Calculated properties

r2SCAN predicts that PbFCl-type BaHCl has an entropy of lattice vibrations at 50 K of 12.6 J/(mol K), an entropy of lattice vibrations at 100 K of 35.4 J/(mol K), an entropy of lattice vibrations at 200 K of 66.6 J/(mol K), an entropy of lattice vibrations at 298 K of 87.9 J/(mol K), an entropy of lattice vibrations at 600 K of 132.0 J/(mol K) and an entropy of lattice vibrations at 1000 K of 168.0 J/(mol K).
r2SCAN+U predicts that MnTiTeO<sub>6</sub> (space group P-31c, No. 163) has an entropy of lattice vibrations at 50 K of 9.0 J/(mol K), an entropy of lattice vibrations at 100 K of 36.0 J/(mol K), an entropy of lattice vibrations at 200 K of 99.9 J/(mol K), an entropy of lattice vibrations at 298 K of 158.4 J/(mol K), an entropy of lattice vibrations at 600 K of 289.8 J/(mol K) and an entropy of lattice vibrations at 1000 K of 398.7 J/(mol K).
r2SCAN gives Fe<sub>2</sub>NiIr (space group I4/mmm, No. 139) a convex hull distance ΔE<sub>hull</sub> of 57 meV atom⁻¹, a cohesive energy of 5.38 eV per atom, a density of states at the Fermi level of 0.60 per eV per atom, an unrenormalized Sommerfeld coefficient γ<sub>0</sub> of 5.60 mJ/(mol K²), a crystallographic density D<sub>x</sub> of 12.22 g/cc and a DFT+SOC formation energy of -0.106 eV per atom.
r2SCAN+U+rVV10 predicts that SnMoO<sub>2</sub> (space group P2/c, No. 13) has a convex hull distance ΔE<sub>hull</sub> of 67 meV atom⁻¹, a density of states at the Fermi level of 0.12 per eV per atom, an unrenormalized Sommerfeld coefficient γ<sub>0</sub> of 1.16 mJ/(mol K²), a crystallographic density D<sub>x</sub> of 6.83 g/cc and a DFT+SOC formation energy of -1.518 eV per atom.
r2SCAN gives Ba<sub>2</sub>Ag<sub>4</sub>In<sub>5</sub> (space group Fmmm, No. 69) a convex hull distance ΔE<sub>hull</sub> of 71 meV atom⁻¹, a cohesive energy of 2.83 eV per atom, a density of states at the Fermi level of 0.44 per eV per atom, an unrenormalized Sommerfeld coefficient γ<sub>0</sub> of 11.3 mJ/(mol K²) and a crystallographic density D<sub>x</sub> of 7.22 g/cc.
r2SCAN predicts that Fe<sub>5</sub>RhIr<sub>2</sub> (space group I4/mmm, No. 139) has a convex hull distance ΔE<sub>hull</sub> of 0.0 meV atom⁻¹, a cohesive energy of 5.57 eV per atom, a density of states at the Fermi level of 0.29 per eV per atom, an unrenormalized Sommerfeld coefficient γ<sub>0</sub> of 5.52 mJ/(mol K²), a crystallographic density D<sub>x</sub> of 12.1 g/cc and a DFT+SOC formation energy of -0.188 eV per atom.
r2SCAN+rVV10 predicts that CoTa<sub>4</sub>Te<sub>4</sub> (space group Pbam, No. 55) has a convex hull distance ΔE<sub>hull</sub> of 0.0 meV atom⁻¹, a cohesive energy of 5.78 eV per atom, a density of states at the Fermi level of 0.39 per eV per atom, an unrenormalized Sommerfeld coefficient γ<sub>0</sub> of 8.19 mJ/(mol K²), a crystallographic density D<sub>x</sub> of 9.23 g/cc and a DFT+SOC formation energy of -0.410 eV per atom.
r2SCAN+rVV10 predicts that La4SbAs2P (space group P2/m) has a convex hull distance ΔE<sub>hull</sub> of 34 meV atom⁻¹, a cohesive energy of 5.39 eV per atom, a density of states at the Fermi level of 0.03 per eV per atom, an unrenormalized Sommerfeld coefficient γ<sub>0</sub> of 0.64 mJ/(mol K²), a crystallographic density D<sub>x</sub> of 5.87 g/cc and a DFT+SOC formation energy of -1.722 eV per atom.
PBEsol+DMFT predicts that VTe<sub>2</sub> (space group P6<sub>3</sub>mc, No. 186) has a Sommerfeld coefficient of 17.163 mJ/(mol K²).
PBEsol+DMFT predicts that YVN<sub>2</sub> (space group R-3m, No. 166) has a Sommerfeld coefficient of 9.496 mJ/(mol K²).
r2SCAN+rVV10 predicts that SnTe (space group R3m) has an entropy of lattice vibrations at 50 K of 21.6 J/(mol K), an entropy of lattice vibrations at 100 K of 49.0 J/(mol K), an entropy of lattice vibrations at 200 K of 81.4 J/(mol K), an entropy of lattice vibrations at 298 K of 101.0 J/(mol K), an entropy of lattice vibrations at 600 K of 135.6 J/(mol K) and an entropy of lattice vibrations at 1000 K of 161.0 J/(mol K). When SnTe (Fm-3m) is measured, the standard entropy is 98.7 J/(mol K) (298 K).
PBEsol+DMFT gives Ti<sub>3</sub>Zn<sub>2</sub>Ga (space group P-3m1, No. 164) a Sommerfeld coefficient of 17.292 mJ/(mol K²).